DFT results

[r2SCAN meta-GGA] trigonal hafnium niobium nitride (HfNbN) (P3m1, no. 156): ε″ (interband, 3 eV) = 16, ε″ (interband, 5 eV) = 7.9
[r2SCAN meta-GGA] YMg2Rh4Sn (R-3m): ε″ (interband, 0.5 eV) = 35, ε″ (interband, 0.75 eV) = 44, ε″ (interband, 1 eV) = 44, ε″ (interband, 1.25 eV) = 30, ε″ (interband, 1.5 eV) = 23, ε″ (interband, 2 eV) = 16
[r2SCAN meta-GGA] tetragonal yttrium nickel ruthenium silicide (YNiRuSi2) (I-4m2, no. 119): ε″ (interband, 3 eV) = 9.9, ε″ (interband, 5 eV) = 6.9
[r2SCAN meta-GGA] tetragonal lanthanum titanium rhodium germanide (La2TiRh3Ge4) (P-4m2, no. 115): ε″ (interband, 3 eV) = 10, ε″ (interband, 5 eV) = 8.6
[r2SCAN meta-GGA] cubic ordered Hf0.5Zr0.5Ta2 (F-43m, no. 216): ε″ (interband, 3 eV) = 24, ε″ (interband, 5 eV) = 11
[r2SCAN+rVV10] orthorhombic Ba2GeSe (Cmcm, no. 63): ε″ (interband, 3 eV) = 7.3, ε″ (interband, 5 eV) = 4.8
[r2SCAN meta-GGA] tetragonal neodymium chromium silicide (NdCr2Si2) (I4/mmm, no. 139): ε″ (interband, 3 eV) = 17, ε″ (interband, 5 eV) = 7.8
[r2SCAN meta-GGA] monoclinic calcium nickel phosphide (CaNi3P2) (C2/m, no. 12): ε″ (interband, 3 eV) = 9.2, ε″ (interband, 5 eV) = 6.1
[r2SCAN meta-GGA] tetragonal intermetallic MgTi2Ir2 (P4/mbm, no. 127): ε″ (interband, 0.5 eV) = 41, ε″ (interband, 0.75 eV) = 22, ε″ (interband, 1 eV) = 19, ε″ (interband, 1.25 eV) = 17, ε″ (interband, 1.5 eV) = 18, ε″ (interband, 2 eV) = 23
[r2SCAN meta-GGA] ZrRh6Ge4 (P-6m2): ε″ (interband, 0.5 eV) = 44, ε″ (interband, 0.75 eV) = 44, ε″ (interband, 1 eV) = 33, ε″ (interband, 1.25 eV) = 30, ε″ (interband, 1.5 eV) = 24, ε″ (interband, 2 eV) = 22
[r2SCAN meta-GGA] Pd2Au5In (Pbam): ε″ (interband, 3 eV) = 9.3, ε″ (interband, 5 eV) = 5.3
[r2SCAN meta-GGA] Au3Zn2In2 (C2/m): ε″ (interband, 0.5 eV) = 83, ε″ (interband, 0.75 eV) = 54, ε″ (interband, 1 eV) = 43, ε″ (interband, 1.25 eV) = 32, ε″ (interband, 1.5 eV) = 23, ε″ (interband, 2 eV) = 15
[r2SCAN meta-GGA] hexagonal ordered Ba0.5Sr0.5Pd2Ge (P-6m2, no. 187): ε″ (interband, 3 eV) = 5.0, ε″ (interband, 5 eV) = 5.7
[r2SCAN meta-GGA] trigonal intermetallic Sc2NiPt3Ga2 (P3m1, no. 156): ε″ (interband, 0.5 eV) = 80, ε″ (interband, 0.75 eV) = 45, ε″ (interband, 1 eV) = 25, ε″ (interband, 1.25 eV) = 19, ε″ (interband, 1.5 eV) = 19, ε″ (interband, 2 eV) = 15
[r2SCAN meta-GGA] tetragonal intermetallic TiV2Ir9 (P4/mmm, no. 123): ε″ (interband, 3 eV) = 34, ε″ (interband, 5 eV) = 9.6
[r2SCAN meta-GGA] XA-type AlNiFe2: ε″ (interband, 0.5 eV) = 6.1, ε″ (interband, 0.75 eV) = 22, ε″ (interband, 1 eV) = 21, ε″ (interband, 1.25 eV) = 28, ε″ (interband, 1.5 eV) = 22, ε″ (interband, 2 eV) = 19
[r2SCAN meta-GGA] orthorhombic magnesium nickel arsenide (MgNiAs) (Pnma, no. 62): ε″ (interband, 0.5 eV) = 40, ε″ (interband, 0.75 eV) = 21, ε″ (interband, 1 eV) = 20, ε″ (interband, 1.25 eV) = 13, ε″ (interband, 1.5 eV) = 6.7, ε″ (interband, 2 eV) = 9.7
[r2SCAN meta-GGA] triclinic zirconium nickel hydride (Zr4Ni2H9) (P-1, no. 2): ε″ (interband, 3 eV) = 11, ε″ (interband, 5 eV) = 7.6
[r2SCAN+rVV10] tetragonal barium silver indium antimonide (Ba2Ag3InSb4) (P-4m2, no. 115): ε″ (interband, 3 eV) = 14, ε″ (interband, 5 eV) = 6.3
[r2SCAN meta-GGA] hexagonal hafnium molybdenum antimonide (Hf6MoSb2) (P-62m, no. 189): ε″ (interband, 0.5 eV) = 85, ε″ (interband, 0.75 eV) = 48, ε″ (interband, 1 eV) = 46, ε″ (interband, 1.25 eV) = 31, ε″ (interband, 1.5 eV) = 29, ε″ (interband, 2 eV) = 19
[r2SCAN+rVV10] monoclinic potassium lead cerium selenide (K3Pb2CeSe6) (C2/m, no. 12): ε″ (interband, 3 eV) = 3.2, ε″ (interband, 5 eV) = 9.1
[r2SCAN meta-GGA] MAX-phase GaMn2C: ε″ (interband, 3 eV) = 15, ε″ (interband, 5 eV) = 15
[r2SCAN meta-GGA] rhombohedral intermetallic BaZnAl2 (R-3m, no. 166): ε″ (interband, 3 eV) = 13, ε″ (interband, 5 eV) = 4.6
[r2SCAN meta-GGA] Mg2Lu Laves phase: ε″ (interband, 0.5 eV) = 136, ε″ (interband, 0.75 eV) = 64, ε″ (interband, 1 eV) = 32, ε″ (interband, 1.25 eV) = 16, ε″ (interband, 1.5 eV) = 8.7, ε″ (interband, 2 eV) = 7.8